{"formula": "Sr2Pt7GaP3", "sg": "No. 119", "xc": "r²SCAN", "L* value": 77, "a* (CIELAB colour)": 2, "CIELAB b*": 5, "chroma (C*ab)": 6}
{"formula": "Ga4Si3P3N13", "sg": "P-43n", "xc": "PBEsol", "theoretical density [g/cm3]": 4.09, "ΔE vs. competing phases [meV/atom]": -19}
{"formula": "KCd4SbP2", "sg": "No. 166", "xc": "r2SCAN+rVV10 shifted to the HSE06 gap", "index of refraction at 589 nm for light polarized perpendicular to the c-axis": 3.82, "refractive index nc at 589 nm": 3.99}
{"formula": "CrCu2Pd", "sg": "No. 123", "case": "at the lattice parameters of CrPt2Pd", "xc": "PBEsol", "lowest Γ-point phonon frequency excluding acoustic modes (imaginary reported as negative) [1/cm]": 122.2}
{"formula": "ScAl3", "sg": "P63/mmc", "xc": "r²SCAN", "calculated bandgap [eV]": 0.00}
{"formula": "TaCoRuAl", "sg": "F-43m", "xc": "r²SCAN", "magnetization M [μ_B/atom]": 0.00}
{"formula": "Bi2SeS2", "sg": "No. 166", "xc": "Meep, on r2SCAN with the gap of HSE06", "wire-grid PER at 365 nm [dB]": 49.4, "transmission of the wire grid at 365 nm [%]": 57}
{"formula": "AgHg2AlTe4", "sg": "No. 121", "xc": "GW (G0W0 from r2SCAN)", "calculated lowest direct bandgap [eV]": 0.916}